When Pa2NiBi4 (space group P-4m2) is calculated with r2SCAN+rVV10, the volume per atom is 26.3 Å3/atom.
When a (0 1 0) slab of Ru2Ge3 (space group No. 60) (terminated by Ru over RuGe2, from the bulk band edges) is calculated with r2SCAN, the CBM depth below vacuum is 4.10 eV.
We ran LDA on Ge2SSe2Te (space group P3m1) (remark: doubtful: it includes the strain energy of another functional's geometry) and found that its formation enthalpy is -0.11 eV per atom.
When a (0 0 1) slab of CaRhSn2 (space group No. 63) (d_slab = 7.5 Å) is calculated with PBEsol, the surface energy per unit area is 1.06 J m-2.
When V2Pt3Pd (space group No. 65) is calculated with PBEsol, the volume per atom is 14.1 Å3/atom.
We ran r2SCAN+U shifted to the HSE06 gap on CsRa2Co2F9 (space group No. 160) and found that its ordinary refractive index at 589 nm is 1.61 and its refractive index along the c axis at 589 nm is 1.60.
When Li3RhH4 (space group No. 63) is calculated with r2SCAN, the 1D u_rms(Li) at 0 K is 0.095 Å, the 1D u_rms(Rh) at 0 K is 0.040 Å and the 1D u_rms(H) at 0 K is 0.145 Å.
We ran r2SCAN on Cr2MnAl (space group No. 71) and found that its color coordinate L* is 75, its a* (CIELAB colour) is -1, its CIE 1976 b* coordinate is -1 and its metric chroma C*ab is 1.
When a (1 1 0) slab of V2MoCr (space group No. 225) (d_slab = 10.5 Å) is calculated with r2SCAN, the density of electronic states g(E) within roughly 0.2 eV on either side of the Fermi level is 0.982 states/eV per atom.
When a neutral N vacancy defect in Li2ScHfN3 (space group No. 11) (in the nitrogen-rich limit) is calculated with r2SCAN, the ΔEf is 4.31 eV.
We ran r2SCAN+rVV10 on NiSi2(110) (Fm-3m)/ZnSiAs2(110) (I-42d) (remark: this method failed a lab check: work of separation) and found that its work of separation W_sep is 1.54 J m-2.
We ran r2SCAN+rVV10 on Ir(001)/WO3(−101) (remark: this method failed a lab check: a work of adhesion's change between two substrates) and found that its work of separation W_sep is 0.82 J m-2, its work of adhesion (capped at twice the metal surface energy) is 0.82 J m-2 and its angle of contact is 140 degrees.
When Bi2GeS4 (space group Pnma) is calculated with r2SCAN+rVV10 (remark: without LO-TO splitting), the highest Γ-point phonon frequency is 315 cm-1.
When La2PdGe (space group No. 38) is calculated with r2SCAN, the La 5d electron count per atom (filled states) is 2.0, the EF-referenced center of mass of the occupied La 5d partial DOS is -1.92 eV, the La 4f electron count per atom (filled states) is 0.2, the EF-referenced center of mass of the occupied La 4f partial DOS is -1.49 eV, the Pd 4d electron count per atom (filled states) is 9.2 and the EF-referenced center of mass of the occupied Pd 4d partial DOS is -3.24 eV.
We ran r2SCAN+rVV10 on Ca8BiSb5 (space group No. 82) and found that its ρ × λ (worst axis) is 37.8 ×10⁻¹⁶ Ω m².
We ran r2SCAN on BaIr2Ga2B (space group P4/mmm) and found that its G is 41.3 GPa, its tensile modulus is 108 GPa, its Poisson's ratio (μ) is 0.31, its density is 10.2 g/cm^3, its bulk modulus −V(∂P/∂V) is 75.1 GPa and its universal anisotropy factor AU is 7.1.
When NiFe2Se3 (space group Pmmn) (double counting: fixed, kelvin: 600) is calculated with PBEsol+DMFT at 600 K with a fixed double counting, the minimum of the magnetic-ion character at the VBM and at the CBM (DMFT, 0 if gapless or if the gap is set by a wide band) is 0.00 %.
When CrNi2Cu (space group No. 123) is calculated with r2SCAN, the interband contribution to ε2 at 0.5 eV is 82, the interband contribution to ε2 at 0.75 eV is 88, the interband contribution to ε2 at 1 eV is 66, the interband contribution to ε2 at 1.25 eV is 54, the interband contribution to ε2 at 1.5 eV is 43 and the interband contribution to ε2 at 2 eV is 29.
When Ag4CdSi2S7 (space group Cc) is calculated with r2SCAN, the G is 16 GPa and the tensile modulus is 42 GPa.
When LaAg5 (space group No. 191) is calculated with r2SCAN, the La 5d electron count per atom (filled states) is 2.2, the EF-referenced center of mass of the occupied La 5d partial DOS is -1.93 eV, the La 4f electron count per atom (filled states) is 0.1, the EF-referenced center of mass of the occupied La 4f partial DOS is -2.35 eV, the Ag 4d electron count per atom (filled states) is 9.8 and the EF-referenced center of mass of the occupied Ag 4d partial DOS is -4.72 eV.
We ran r2SCAN on BaRhIn (space group No. 198) and found that its wavelength of the reflectance dip is 460 nm and its reflectance at the dip minimum is 43 %.
When Hg3BeTe4 (space group R3m) is calculated with r2SCAN, the shear modulus (VRH average) is 15.39 GPa, the E_VRH is 41.26 GPa, the C11 is 61.74 GPa, the C12 is 31.71 GPa, the C13 is 29.85 GPa and the C33 is 83.34 GPa.
When Li2Ca5Si4S8 (space group No. 164) is calculated with r2SCAN+rVV10, the computed Kane energy at the minimum direct band gap is 1.31 eV.
We ran r2SCAN on SrGa2Al2 (space group No. 129) and found that its 400–700 nm absorption cross section per volume of a sphere in water in the small-particle limit is 9.1 μm²/μm³ and its 700–1350 nm absorption cross section per volume of a sphere in water in the small-particle limit is 5.2 μm²/μm³.
We ran PBEsol+DMFT on Co2NiB (space group I-4) and found that its largest screened d-shell local moment in the paramagnetic phase is 0.703 Bohr magnetons, its largest equal-time local magnetic moment of any d shell is 1.570 Bohr magnetons and its quasiparticle mass enhancement factor m*/mb is 1.908.
When rhombohedral barium titanate is calculated with r2SCAN, the magnitude of the Ti quadrupole coupling constant is 7.96 MHz, the Ti NQR frequency ν_NQR (highest line) is 1.71 MHz, the Vzz(O) is 2.50 ×10²¹ V/m², the asymmetry parameter η of the O EFG tensor is 0.05, the magnitude of the O quadrupole coupling constant is 1.55 MHz and the O NQR frequency ν_NQR (highest line) is 0.463 MHz.
We ran r2SCAN+rVV10 on Mg2Al2Po5 (space group No. 164) and found that its convex hull distance ΔE_hull is 42 meV/atom, its atomization energy per atom is 3.04 eV per atom, its density is 6.49 g/cm^3 and its formation energy with SOC is -0.340 eV per atom.
When the ZnPdF6(01-12) (R-3)/Ga2O3(01-12) (R-3c) heterojunction is calculated with r2SCAN+rVV10 with HSE06 band edges, the barrier height for holes going from ZnPdF6 to Ga2O3 is -0.60 eV and the barrier height for electrons going from Ga2O3 to ZnPdF6 is -1.33 eV.
We ran HSE06 on Cs3ErTe3 (space group C2/m) (remark: 4f levels left out) and found that its computed Eg^dir is 2.90 eV and its computed Eg^SOC is 2.73 eV.
We ran HSE06+SOC on ScInTe3 (space group No. 36) and found that its ratio of a-axis electrical conductivity to relaxation time at 600 K without doping is 0.0014 ×10¹⁸ per Ω m s, its ratio of a-axis electrical conductivity to relaxation time at 900 K without doping is 0.039 ×10¹⁸ per Ω m s, its undoped electrical conductivity over relaxation time along the b axis at 600 K is 0.00081 ×10¹⁸ per Ω m s, its undoped electrical conductivity over relaxation time along the b axis at 900 K is 0.020 ×10¹⁸ per Ω m s, its intrinsic c-axis conductivity per unit relaxation time (σc/τ) at T = 600 K is 0.0022 ×10¹⁸ per Ω m s and its intrinsic c-axis conductivity per unit relaxation time (σc/τ) at T = 900 K is 0.063 ×10¹⁸ per Ω m s.
We ran r2SCAN+rVV10 on CrPSe4 (space group No. 12) (T/K = 300) and found that its κL is 4.7 W/mK, its isotopically pure lattice thermal conductivity is 4.8 W/mK, its lattice contribution to the thermal conductivity with 100 nm grains is 2.7 W/mK, its thermal diffusivity α (lattice only) is 2.9 mm²/s, its CV per unit volume is 1.61 MJ/(m³ K) and its heat-capacity-weighted relative anharmonic linewidth (% of phonon frequency) is 0.88.
We ran r2SCAN+rVV10 on RbLiOsCl6 (space group No. 149) and found that its site-resolved magnetic moment (Os) is 1.20 Bohr magnetons and its site-resolved magnetic moment (Cl) is 0.05 Bohr magnetons.